Y3Sc2Cu3 in Immm, #71 by r2SCAN → resistivity ρa at T = 300 K 45 μΩ-cm, ρb(300 K) 46 μΩ-cm, electrical resistivity along the c axis at 300 K 81 μΩ-cm
Pt2SnSi2 in P63/mmc, #194 by PBEsol+SOC → resistivity ρa at T = 300 K 11 μΩ-cm, electrical resistivity along the c axis at 300 K 31 μΩ-cm
LaNi4B in P6/mmm by r2SCAN → resistivity ρa at T = 300 K 51 μΩ-cm, electrical resistivity along the c axis at 300 K 13 μΩ-cm